{"compound": "Hf2TeSe5", "space_group": "Pm", "method": "BEEF-vdW", "ΔEf [eV per atom]": -0.9}
{"compound": "Ca₂ZnO₃", "space_group": "Cmc2₁", "method": "r2SCAN", "elastic tensor component C11 [GPa]": 147, "elastic tensor component C12 [GPa]": 116, "elastic tensor component C13 [GPa]": 63.1, "elastic tensor component C22 [GPa]": 151, "elastic tensor component C23 [GPa]": 68.8, "elastic tensor component C33 [GPa]": 136}
{"compound": "Ag₄In₂Al", "space_group": "Cm", "method": "r2SCAN", "NN Ag–Al separation [angstrom]": 2.71, "minimum Ag–Ag interatomic distance [angstrom]": 2.89, "NN Ag–In separation [angstrom]": 2.95}
{"compound": "Pb₅CdS₆", "space_group": "C2/m", "method": "HISS+SOC", "calculated minimum vertical band gap [eV]": 1.121, "hole eff. mass (directional harmonic avg.) [mₑ]": 0.360}
{"compound": "AgZn₂InTe₄", "space_group": "I4̄2m", "system": "Mn substituting for Zn, in the growth environment that most promotes this defect", "method": "r2SCAN+rVV10 with HSE06 band edges", "defect formation energy of the -1 charge state for EF at the valence band edge [eV]": 1.94}
{"compound": "PtAlF6", "space_group": "C2/m", "method": "SevenNet-l3i5 (machine-learned potential)", "remark": "doubtful: it includes the strain energy of another functional's geometry", "ΔEf [eV per atom]": -2.3}
{"compound": "V₂MoO₈", "space_group": "Cm", "method": "r2SCAN", "remark": "signs depend on the cell's orientation", "NLO coefficient d11 [pm/V]": 9.08, "NLO coefficient d32 [pm/V]": 8.25, "NLO coefficient d31 [pm/V]": 6.22, "NLO coefficient d12 [pm/V]": -2.50, "NLO coefficient d33 [pm/V]": 0.54, "NLO coefficient d13 [pm/V]": -0.22}
{"compound": "SrGa₄O₇", "space_group": "Pmn2₁", "method": "r2SCAN", "effective mass of electrons [mₑ]": 0.36}
{"compound": "alpha-titanium nitride bromide", "system": "Ti self-interstitial", "method": "r2SCAN+rVV10 with HSE06 band edges", "remark": "further charges may be stable", "emission linewidth at 300 K for hole capture by the +3 charge state [eV]": 0.45}
{"compound": "PrCuIn", "space_group": "P6̄2m", "method": "r2SCAN", "dimensionless electron–phonon coupling (EPC) strength λ": 0.43, "share of the total EPC constant due to the three lowest-frequency phonon branches [%]": 28, "SC transition temperature with 4f magnetism ignored [K]": 0.30, "superconducting critical temperature Tc in anisotropic theory with 4f magnetism ignored [K]": 0.39, "critical temperature Tc from McMillan's formula with 4f magnetism ignored [K]": 0.35, "superconducting Tc^AD with 4f magnetism ignored [K]": 0.35}
{"compound": "ScSbO₄", "space_group": "Cmmm", "method": "PBEsol", "hole eff. mass (directional harmonic avg.) [mₑ]": 1.635, "Hill-averaged shear modulus GH [GPa]": 92.61, "E_VRH [GPa]": 238.4, "Poisson's ratio νH in the Hill approximation": 0.287, "isotropic aggregate VP [km/s]": 7.601}
{"compound": "a-Hf₁₅.₇Si₁₃.₃La₅.₁O₆₅.₈", "method": "r2SCAN+rVV10", "remark": "a learned potential made the glass", "harmonic phonon specific heat at 500 K [J g⁻¹ K⁻¹]": 0.431, "harmonic phonon specific heat at 600 K [J g⁻¹ K⁻¹]": 0.450}